DFT results

At the r²SCAN+rVV10 level, Ag2CdSiTe2Se2 [Fmm2] shows a vibrational entropy (50 K) of 79.2 J/(mol K), a vibrational entropy (100 K) of 162.4 J/(mol K), a vibrational entropy (200 K) of 276.0 J/(mol K), a vibrational entropy (298 K) of 349.6 J/(mol K), a vibrational entropy (600 K) of 485.6 J/(mol K) and a vibrational entropy (1000 K) of 586.4 J/(mol K).

According to DFT (r2SCAN), Ba6PtAg [P-31c] has an energy above hull of 14 meV/atom, a cohesive energy of 2.94 eV/atom, a states at Fermi level of 0.68 per eV per atom, an unenhanced Sommerfeld coefficient of 12.80 mJ/(mol K²), a density of 4.40 g/cm³ and a formation energy with spin-orbit coupling of -0.327 eV/atom.

At the DFT (r2SCAN) level, La₂AsN [P4/nmm, no. 129] shows an energy above hull of 75 meV/atom, a cohesive energy of 5.49 eV/atom, a states at Fermi level of 0.04 per eV per atom, an unenhanced Sommerfeld coefficient of 0.40 mJ/(mol K²) and a density of 6.08 g/cm³.

At the DFT (r2SCAN) level, TiNiIr [P6₃/mmc, no. 194] shows an energy above hull of 0.0 meV/atom, a cohesive energy of 6.21 eV/atom, a states at Fermi level of 0.60 per eV per atom, an unenhanced Sommerfeld coefficient of 4.23 mJ/(mol K²), a density of 12.56 g/cm³ and a formation energy with spin-orbit coupling of -0.716 eV/atom.

According to PBEsol+DMFT, V₂RhC [P6₃/mmc, no. 194] has an electronic heat capacity coefficient γ of 9.044 mJ/(mol K²).

According to PET-OMAD-S (machine-learned potential), GaAl₂N₃ [Cmc2₁, no. 36] has a lowest optical phonon at the zone centre (negative if imaginary) of 168.5 cm⁻¹, a mean linear thermal expansion coefficient at 300 K of 3.417 10⁻⁶/K, a mean Grüneisen parameter at 300 K of 0.782, a heat capacity at constant pressure at 300 K of 97.80 J/(mol K) and an entropy at 298.15 K of 74.76 J/(mol K).

According to PBEsol+DMFT, Ti₄FeCo₃ [P4/mmm, no. 123] has an electronic heat capacity coefficient γ of 32.128 mJ/(mol K²).

At the DFT (r2SCAN) level, K₂ScSi₄O₁₀F [I4/m, no. 87] shows an isochoric heat capacity (50 K) of 56 J/(mol K), an isochoric heat capacity (100 K) of 135 J/(mol K), an isochoric heat capacity (200 K) of 241 J/(mol K), an isochoric heat capacity (298 K) of 304 J/(mol K), an isochoric heat capacity (600 K) of 392 J/(mol K) and an isochoric heat capacity (1000 K) of 427 J/(mol K).

At the PBEsol+DMFT level, Ti₂IrAg [P4/mmm, no. 123] (at the lattice parameters of Sc₂IrAg) shows an electronic heat capacity coefficient γ of 16.760 mJ/(mol K²).

At the DFT (r2SCAN) level, Sb-alloyed Cu₉Al₄ (Sb site fraction 6/16 on the Al sublattice) (remark: it fails the test of stability) shows a volume change on forming from the elements of -6.85 %, a heat of formation of -0.0533 eV/atom and an energy above competing phases of 0.1020 eV/atom.

According to r²SCAN+rVV10, antifluorite sodium selenide (Na2Se) [Fm3̄m, no. 225] has a vibrational entropy (50 K) of 11.1 J/(mol K), a vibrational entropy (100 K) of 37.8 J/(mol K), a vibrational entropy (200 K) of 80.1 J/(mol K), a vibrational entropy (298 K) of 108.0 J/(mol K), a vibrational entropy (600 K) of 159.0 J/(mol K) and a vibrational entropy (1000 K) of 197.1 J/(mol K).

According to DFT (r2SCAN), Ba₃MgZn₂ [P4/mmm, no. 123] has an energy above hull of 37 meV/atom, a cohesive energy of 1.91 eV/atom, a states at Fermi level of 0.75 per eV per atom, an unenhanced Sommerfeld coefficient of 10.56 mJ/(mol K²) and a density of 4.31 g/cm³.

At the r²SCAN+rVV10 level, AgNb₂Se₄ [P3m1, no. 156] shows an energy above hull of 38 meV/atom, a cohesive energy of 4.76 eV/atom, a states at Fermi level of 0.50 per eV per atom, an unenhanced Sommerfeld coefficient of 8.33 mJ/(mol K²) and a density of 6.79 g/cm³.

At the r²SCAN+U level, Mg2Mn(PO4)2 [P21/c] shows a vibrational entropy (50 K) of 10 J/(mol K), a vibrational entropy (100 K) of 46 J/(mol K), a vibrational entropy (200 K) of 130 J/(mol K), a vibrational entropy (298 K) of 205 J/(mol K), a vibrational entropy (600 K) of 380 J/(mol K) and a vibrational entropy (1000 K) of 532 J/(mol K).

At the PBEsol+DMFT level, AgRu [Pm3̄m, no. 221] shows an electronic heat capacity coefficient γ of 9.288 mJ/(mol K²).

According to DFT (r2SCAN), ZrCoRu₂C [P4/mmm, no. 123] has an energy above hull of 126 meV/atom, a cohesive energy of 6.40 eV/atom, a states at Fermi level of 0.27 per eV per atom, an unenhanced Sommerfeld coefficient of 3.15 mJ/(mol K²) and a density of 9.42 g/cm³.

According to r²SCAN+rVV10, SrCa₈As₆ [R3̄, no. 148] has a vibrational entropy (50 K) of 60 J/(mol K), a vibrational entropy (100 K) of 192 J/(mol K), a vibrational entropy (200 K) of 402 J/(mol K), a vibrational entropy (298 K) of 540 J/(mol K), a vibrational entropy (600 K) of 795 J/(mol K) and a vibrational entropy (1000 K) of 984 J/(mol K).

At the DFT (r2SCAN) level, Am5Ru2O12 [C2/m] shows an energy above hull of 17 meV/atom, a cohesive energy of 5.67 eV/atom, a states at Fermi level of 0.52 per eV per atom, an unenhanced Sommerfeld coefficient of 23.2 mJ/(mol K²), a density of 10.17 g/cm³ and a formation energy with spin-orbit coupling of -2.672 eV/atom.

At the PBEsol+DMFT level, IrMn₇ [Fm3̄m, no. 225] shows an electronic heat capacity coefficient γ of 65.984 mJ/(mol K²).

According to DFT (r2SCAN), La₃Rh₂Ga₂ [Pbcm, no. 57] has an energy above hull of 0.0 meV/atom, a cohesive energy of 4.87 eV/atom, a states at Fermi level of 0.50 per eV per atom, an unenhanced Sommerfeld coefficient of 8.26 mJ/(mol K²) and a density of 7.69 g/cm³.

At the DFT (r2SCAN) level, MgPtIn [P-62m] shows an energy above hull of 42 meV/atom, a cohesive energy of 3.92 eV/atom, a states at Fermi level of 0.32 per eV per atom, an unenhanced Sommerfeld coefficient of 2.25 mJ/(mol K²), a density of 9.72 g/cm³ and a formation energy with spin-orbit coupling of -0.627 eV/atom.

At the DFT (r2SCAN) level, iridium monoboride (IrB) [P6̄m2, no. 187] shows an energy above hull of 46 meV/atom, a cohesive energy of 6.87 eV/atom, a states at Fermi level of 0.41 per eV per atom, an unenhanced Sommerfeld coefficient of 1.92 mJ/(mol K²), a density of 15.67 g/cm³ and a formation energy with spin-orbit coupling of -0.195 eV/atom.

At the DFT (r2SCAN) level, Ca₃Ni₂P₃ [Cmcm, no. 63] shows an energy above hull of 98 meV/atom, a cohesive energy of 4.22 eV/atom, a states at Fermi level of 0.45 per eV per atom, an unenhanced Sommerfeld coefficient of 8.40 mJ/(mol K²) and a density of 3.77 g/cm³.

At the PBEsol+DMFT level, TiTa₂C₃ [Immm, no. 71] shows an electronic heat capacity coefficient γ of 4.404 mJ/(mol K²).

At the DFT (r2SCAN) level, YPt₉Sb₂ [P4/mmm, no. 123] shows an energy above hull of 94 meV/atom, a cohesive energy of 5.48 eV/atom, a states at Fermi level of 0.38 per eV per atom, an unenhanced Sommerfeld coefficient of 10.7 mJ/(mol K²), a density of 17.19 g/cm³ and a formation energy with spin-orbit coupling of -0.409 eV/atom.

According to DFT (r2SCAN), Hf₄NiCuAs₂ [Pm, no. 6] has an energy above hull of 9 meV/atom, a cohesive energy of 5.74 eV/atom, a states at Fermi level of 0.57 per eV per atom, an unenhanced Sommerfeld coefficient of 10.72 mJ/(mol K²), a density of 11.89 g/cm³ and a formation energy with spin-orbit coupling of -0.776 eV/atom.

According to r²SCAN+rVV10, harmonic, BaCd₂O₃ [Pmmn, no. 59] has a ratio of the lowest phonon gap's upper edge to its lower (1 if there is no gap) by r2SCAN of 1.06, a zero-point energy by r2SCAN of 41.6 meV per atom and a vibrational entropy at 298 K by r2SCAN of 181.2 J/(mol K).

At the PBEsol+DMFT level, TiSbP₃ [Pm, no. 6] shows an electronic heat capacity coefficient γ of 6.390 mJ/(mol K²).

According to DFT (r2SCAN), Pd₈B₂As [C2/m, no. 12] has an energy above hull of 84 meV/atom, a cohesive energy of 4.59 eV/atom, a states at Fermi level of 0.39 per eV per atom, an unenhanced Sommerfeld coefficient of 10.2 mJ/(mol K²) and a density of 10.51 g/cm³.

According to PBEsol+DMFT, a (1 1 1) slab of RhIn₂ [Fm3̄m, no. 225] (t_film = 3.6 Å) has an electronic heat capacity coefficient γ of 5.055 mJ/(mol K²).

According to PBEsol+DMFT, a (1 1 1) slab of L12 TiIr₃ (t_film = 8.9 Å) has an electronic heat capacity coefficient γ of 14.532 mJ/(mol K²).

According to DFT (r2SCAN), Sr₂Au₁₅Sb₂ [R3̄m, no. 166] has an energy above hull of 39 meV/atom, a cohesive energy of 3.44 eV/atom, a states at Fermi level of 0.30 per eV per atom, an unenhanced Sommerfeld coefficient of 13.7 mJ/(mol K²), a density of 14.24 g/cm³ and a formation energy with spin-orbit coupling of -0.282 eV/atom.